First-principles data

r2SCAN+rVV10 run on Nb(O2)F5 (Imm2) finished: magnetic moment = 0.00 μB per formula unit
DFT (r2SCAN) run on Ru4Al3Ge (#47) finished: magnetic moment = 0.00 μB per formula unit
r2SCAN+rVV10 run on SrHfZrSnO6 (#146) finished: magnetic moment = 0.00 μB per formula unit
DFT (PBEsol) run on Pd2PtNi5 (#65) (remark: another spin order may be lower) finished: magnetic moment = 4.36 μB per formula unit
DFT (r2SCAN) run on D019 Mn3Ga (#194) finished: magnetic moment = 3.83 μB per formula unit
r2SCAN+rVV10 run on Zn3Sn2Te5 (#8) finished: magnetic moment = 0.00 μB per formula unit
DFT (r2SCAN) run on La5Ga2O2 (#46) (remark: the magnetic order is undecided) finished: magnetic moment = 0.54 μB per formula unit
DFT (PBEsol) run on Sr3CaFePtO8 (#38) (remark: another spin order may be lower) finished: magnetic moment = 3.97 μB per formula unit
r2SCANh run on BaUO4 (Pbcm) finished: magnetic moment = 0.00 μB per formula unit
r2SCAN+rVV10 run on Na2MgAl10O17 (#160) finished: magnetic moment = 0.00 μB per formula unit
DFT (r2SCAN) run on Sr10La2Cu3O6N6 (#71) (remark: the magnetic order is undecided) finished: magnetic moment = 0.98 μB per formula unit
r2SCAN+rVV10 run on InGaAs2 (#26) finished: magnetic moment = 0.00 μB per formula unit